Compound & Space group & Case & Functional & Remark & Result \\
\hline
Zn₄CdTe₄S & Imm2, No. 44 & vanadium-for-Zn substitution, 4d site at (0, 0.41, 0.05) & r²SCAN+rVV10 with HSE06 band edges & further charges may be stable & (+/0) CTL above the VBM 0.86 eV; (+/0) CTL below the CBM 1.15 eV \\
AlN & Fm3̄m, No. 225 & C-for-N substitution & r²SCAN with HSE06 band edges & - & (0/-) CTL above the VBM 1.08 eV; (0/-) CTL below the CBM 4.98 eV \\
MoTmO₄F & C2/m, No. 12 & antisite F on the O sublattice, lattice site 4i, frac. coords [0.26, 0, 0.45] & r²SCAN with HSE06 band edges & further charges may be stable; 4f levels left out & (+/0) CTL above the VBM 3.85 eV; (+/0) CTL below the CBM 1.36 eV \\
SnI₄O₁₂ & P1̄, No. 2 & O vacancy, lattice site 2i, frac. coords [0.27, 0.14, 0.55] & r²SCAN+rVV10 with HSE06 band edges & further charges may be stable & (2+/0) CTL above the VBM 1.76 eV; (2+/0) CTL below the CBM 2.45 eV \\